DFT results

r2SCAN+U gives Ga3MnNa3O8 (R-3m) a paramagnetic Curie temperature θ_p of -11 K.
r2SCAN+rVV10 gives Pb2SiSe4 (P21/c) a C11 of 33.0 GPa, a C12 of 7.9 GPa, a C13 of 23.8 GPa, a C22 of 35.5 GPa, a C23 of 10.5 GPa and a C33 of 35.4 GPa.
GGA-PBEsol predicts that Al2Mg3O6 (R3m) has a directionally averaged hole effective mass (harmonic mean) of 3.014 m_e, a polycrystalline shear modulus in the Voigt-Reuss-Hill approximation of 54.27 GPa, a Young's modulus (Voigt–Reuss–Hill average) of 146.2 GPa, an elastic tensor component C11 of 237.3 GPa and an elastic tensor component C12 of 147.6 GPa.
GGA-PBEsol predicts that a neutral Ti vacancy (VTi) in Ti2CaSrO6 (I-42m) (40-atom cell, chemical potentials of the pure elements) has a formation energy of 15.5 eV.
r²SCAN predicts that AuAgZr2 (Pmma) has a C11 of 212 GPa, a C12 of 65.0 GPa, a C13 of 104 GPa, a C22 of 211 GPa, a C23 of 104 GPa and a C33 of 177 GPa.
r2SCAN+rVV10 predicts that Rh2Ba6IBr3 (C2/m) has a density of states at the Fermi level of 0.56 per eV per atom.
r2SCAN+D3(BJ) predicts that CO2 (R-3c) (pressure: 1 GPa) has a calculated direct band gap of 7.527 eV.
GGA-PBEsol predicts that ZnSe (P63mc) (-1.6% [11-20] uniaxial strain) has an average lateral strain of 0.483 %.